DFT results

Crystal & Symmetry & Theory & Result \\
\hline
MgAg6Al & P4/mmm & WC & conventional cell volume 133.5 Å³; number of atoms in the cell 8 \\
wurtzite AlP & P63mc & GFN1-xTB (tight binding) & unit cell volume (4 atoms) 86.02 Å³ \\
tetragonal Zr$_{2}$VZn & P4/mmm, No. 123 & DFT (PBEsol) & cell volume V 70.78 Å³; number of formula units Z 1 \\
hexagonal Ba$_{2}$Zr$_{2}$Se$_{3}$Te$_{3}$ & P$\bar{6}$m2, No. 187 & DFT (PBE) & conventional cell volume 322.8 Å³; number of formula units Z 1; volume per atom 32.28 Å³ \\
Ni6GaAl5 & Cmmm & SevenNet-0 (machine-learned potential) & cell volume 289.7 Å³; number of atoms in the cell 24 \\
cubic KOs$_{2}$O$_{6}$ & Fd$\bar{3}$m, No. 227 & revPBE & unit cell volume 1074 Å³; number of formula units Z 8 \\
orthorhombic RuIn$_{2}$ & Fddd, No. 70 & MACE-MPA-0 (machine-learned potential) & unit cell volume (24 atoms) 447.5 Å³ \\
Cs4Au2SbAs & Amm2 & PET-OMat-S (machine-learned potential) & cell volume V (16 atoms) 662.5 Å³ \\
cubic Ta$_{4}$GeC$_{3}$ & P$\bar{4}$3m, No. 215 & r²SCAN+rVV10 & unit cell volume (Z = 1) 128.8 Å³ \\
rhombohedral Cu$_{2}$HgO$_{3}$ & R$\bar{3}$m, No. 166 & r²SCAN+D3(BJ)-ATM & unit cell volume (hexagonal axes, 18 atoms) 205.3 Å³; volume per atom 11.41 Å³ \\
Ta2W2CN3 & Pmm2 & DFT (r2SCAN) & unit-cell volume 84.11 Å³; number of formula units Z 1; volume per atom 10.51 Å³ \\
triclinic Cs$_{4}$CuTa$_{3}$F$_{22}$ & P$\bar{1}$, No. 2 & r²SCAN+rVV10 & conventional cell volume (Z = 1) 537.9 Å³ \\